| Formula | Space group | System | Theory | Remark | Result |
|---|---|---|---|---|---|
| CaCdGa3 | I-4m2 | - | BEEF-vdW | - | lowest optical phonon frequency at Γ (imaginary shown as negative) 11.49 cm⁻¹ |
| Cd3ZnTe4 | Amm2 | -3% uniaxial strain along [100] | r2SCAN meta-GGA | - | lowest optical phonon frequency at Γ (imaginary shown as negative) 27.18 cm⁻¹ |
| Ga2NSb | Pmc21 | +2.4% uniaxial deformation along [100] | DFT (PBEsol) | - | lowest optical phonon frequency at Γ (imaginary shown as negative) 37.27 cm⁻¹ |
| LaCuAgGe2 | I-4m2 | - | DFT (PBEsol) | - | lowest optical phonon frequency at Γ (imaginary shown as negative) 54.91 cm⁻¹; e-ph resistivity at 300 K (I ∥ ab) 15.94 μΩ-cm; phonon-limited resistivity along the c axis at 300 K 15.26 μΩ-cm; EPC constant λ 0.286; conduction-electron mean free path at 300 K 12.36 nm |
| IrRu8 | I4/mmm | - | GFN1-xTB (tight binding) | - | lowest optical phonon frequency at Γ (imaginary shown as negative) 94.30 cm⁻¹ |
| TaCoAl5 | P4/mmm | - | PET-OMat-S (machine-learned potential) | - | lowest optical phonon frequency at Γ (imaginary shown as negative) 137.3 cm⁻¹ |
| Pb2Si | P3m1 | - | DFT (PBEsol) | - | lowest optical phonon frequency at Γ (imaginary shown as negative) 18.42 cm⁻¹ |
| Hf2NbSn | P4/mmm | - | DFT (PBEsol) | - | lowest optical phonon frequency at Γ (imaginary shown as negative) 100.4 cm⁻¹ |
| hexagonal perovskite Ba5Ta4O15 | - | +1.6% uniaxial deformation along [1-100] | r2SCAN meta-GGA | - | lowest optical phonon frequency at Γ (imaginary shown as negative) 59.16 cm⁻¹ |
| YScIn2N4 | P4/mmm | - | r2SCAN meta-GGA | doubtful | lowest optical phonon frequency at Γ (imaginary shown as negative) -72.14 cm⁻¹ |
| ScAl2N3 | P-6m2 | +1.5% uniaxial deformation along [1-100] | DFT (PBEsol) | - | lowest optical phonon frequency at Γ (imaginary shown as negative) 155.1 cm⁻¹ |
| Ag2MnSiSSe3 | Cm | - | MACE-MPA-0 (machine-learned potential) | - | lowest optical phonon frequency at Γ (imaginary shown as negative) 40.23 cm⁻¹ |
| Mg3BN3 | P4/mmm | -1% biaxial strain in the (001) plane | DFT (PBEsol) | - | lowest optical phonon frequency at Γ (imaginary shown as negative) 144.7 cm⁻¹; average κ_L at 300 K 18.87 W m⁻¹ K⁻¹; lattice thermal conductivity κ_⊥ (normal to c) at 300 K 22.09 W m⁻¹ K⁻¹; isotopically pure lattice thermal conductivity κ_pure at 300 K, averaged over x, y and z 19.50 W m⁻¹ K⁻¹ |
| Sn2Ge2Se3Te | Pm | +1.5% uniaxial strain along [010] | r²SCAN+rVV10 | - | lowest optical phonon frequency at Γ (imaginary shown as negative) 30.57 cm⁻¹ |
| M'-yttrium orthotantalate | P2/c | under biaxial strain of +2% in the (100) plane, other dimensions fixed | DFT (PBEsol) | - | lowest optical phonon frequency at Γ (imaginary shown as negative) 103.0 cm⁻¹; average high-frequency dielectric constant 4.645; zero-frequency electronic refractive index (directional average) 2.155 |
| In2Tl2Al3As7 | R3m | - | SevenNet-0 (machine-learned potential) | - | lowest optical phonon frequency at Γ (imaginary shown as negative) 21.25 cm⁻¹ |
| CsBC | P-6m2 | - | r2SCAN meta-GGA | - | lowest optical phonon frequency at Γ (imaginary shown as negative) 123.2 cm⁻¹ |
| Tl2FeFCl3 | Immm | - | CHGNet 0.3.0 (machine-learned potential) | not the ground state | lowest optical phonon frequency at Γ (imaginary shown as negative) -66.57 cm⁻¹ |
| TaNb2N3 | Imm2 | - | DFT (PBEsol) | - | lowest optical phonon frequency at Γ (imaginary shown as negative) 94.25 cm⁻¹ |
| HfMnRhGe | F-43m | - | BLYP | - | lowest optical phonon frequency at Γ (imaginary shown as negative) 154.2 cm⁻¹ |
| ordered TaW0.5Mo0.5N2 | Amm2 | - | DFT (PBEsol) | - | lowest optical phonon frequency at Γ (imaginary shown as negative) 153.9 cm⁻¹; EPC constant λ 0.618; conduction-electron mean free path at 300 K 4.763 nm |
| Li5Br4F | R-3m | - | PET-MAD-S 1.6 (machine-learned potential) | - | lowest optical phonon frequency at Γ (imaginary shown as negative) -185.7 cm⁻¹ |
| CsMg4PAs2 | P4/mmm | under biaxial strain of +2% in the (100) plane, other dimensions fixed | r2SCAN meta-GGA | - | lowest optical phonon frequency at Γ (imaginary shown as negative) 32.91 cm⁻¹; average high-frequency dielectric constant 6.126; zero-frequency electronic refractive index (directional average) 2.475 |
| HfCu3S4 | P-43m | - | PET-OMat-S (machine-learned potential) | - | lowest optical phonon frequency at Γ (imaginary shown as negative) 73.54 cm⁻¹ |
| SrAg2Se2 | P-3m1 | - | HSE06 hybrid DFT | - | lowest optical phonon frequency at Γ (imaginary shown as negative) 52.58 cm⁻¹ |
| BaLa2O2 | I4/mmm | at the lattice parameters of BaY2O2 | HISS | - | lowest optical phonon frequency at Γ (imaginary shown as negative) -29.11 cm⁻¹ |
| 1T-zirconium(IV) telluride | P-3m1 | +1.5% uniaxial deformation along [1-100] | HSE06+D3(BJ) | - | lowest optical phonon frequency at Γ (imaginary shown as negative) 108.8 cm⁻¹ |
| CdLa3O | Pm-3m | +1% uniaxial deformation along [110] | DFT (PBEsol) | - | lowest optical phonon frequency at Γ (imaginary shown as negative) 68.21 cm⁻¹ |
| GaAl2As3 | Immm | - | PET-OMAD-S (machine-learned potential) | - | lowest optical phonon frequency at Γ (imaginary shown as negative) 67.58 cm⁻¹ |
| CoPd5 | P-62m | - | r2SCAN meta-GGA | doubtful: the run may have ended in a false, metastable or unconverged electronic or spin state | lowest optical phonon frequency at Γ (imaginary shown as negative) -180.7 cm⁻¹ |
| SrCuAgGeS3Se | P1 | - | HSE06 hybrid DFT | doubtful: this method may have relaxed the cell to another structure than the given one | lowest optical phonon frequency at Γ (imaginary shown as negative) 28.95 cm⁻¹ |
| ordered Hf0.5Ti0.5PdW | Imm2 | +0.75% uniaxial deformation along [010] | DFT (PBEsol) | - | lowest optical phonon frequency at Γ (imaginary shown as negative) -35.80 cm⁻¹ |